Simulation summary

crystal & space group & system & functional & remark & result \\
\hline
D019 InTi$_{3}$ & - & - & r2SCAN meta-GGA & - & rms displacement along one axis at 298 K (Ti) 0.078 Å; rms displacement along one axis at 298 K (In) 0.071 Å \\
Au$_{2}$CaF$_{12}$ & P$\bar{4}$m2 & holes & HSE06+SOC & The holes are so heavy that they may hop rather than move in bands, which the calculation assumes & Seebeck coefficient at 900 K (doping 1e+18 per cm³) 813 μV/K; Seebeck coefficient at 900 K (doping 1e+19 per cm³) 614 μV/K; Seebeck coefficient at 900 K (doping 1e+20 per cm³) 416 μV/K; Seebeck coefficient at 900 K (doping 1e+21 per cm³) 217 μV/K \\
ThRu4B4 & I41/acd & - & r2SCAN meta-GGA & - & resistivity times mean free path along worst axis 84.2 ×10⁻¹⁶ Ω m² \\
Y2ZrO5 & Pnma & - & r2SCAN meta-GGA & - & energy above hull 30 meV/atom; cohesive energy 7.34 eV/atom; density 6.15 g/cm³ \\
Ga$_{4}$InTe$_{7}$ & Pmn2$_{1}$ & - & r2SCAN+rVV10 & - & volume 33 Å³ per atom \\
SiGe channel with an a-Mg$_{0.6}$Hf$_{0.4}$O$_{1.4}$ dielectric & - & - & dielectric-dependent PBE0 & a learned potential made the glass; this method failed its lab check & calculated insulator gap 6.216 eV \\
PbIn$_{2}$CaI$_{6}$ & R3 & - & r2SCAN meta-GGA & - & hole mass (harmonic mean over directions) 2.270 m_e; highest zone-centre vibration of the computed cell 157.5 cm⁻¹ \\
In$_{3}$Pd$_{2}$K & Cmcm & - & r2SCAN+rVV10 & - & bulk modulus 55 GPa \\